Computed values

Within PET-OMat-S (machine-learned potential), Fe2LuB2C in I4/mmm is found to have a unit cell volume of 129.1 Å³, a number of atoms in the cell of 12 and a volume per atom of 10.76 Å³.